[r²SCAN] BaTi4O9 in Pmmn: specific heat c at room temperature = 0.568 kJ/(kg K)